Computed values

| formula | space group | functional | result |
|---|---|---|---|
| NdVGe3 | P63/mmc | GGA-PBEsol | formation energy -0.6 eV atom⁻¹ |
| MnAlCr2Se6 | R3 | r²SCAN | first-neighbor distance r(Al–Se) 2.51 angstrom; first-neighbor distance r(Cr–Se) 2.52 angstrom; first-neighbor distance r(Mn–Se) 2.56 angstrom |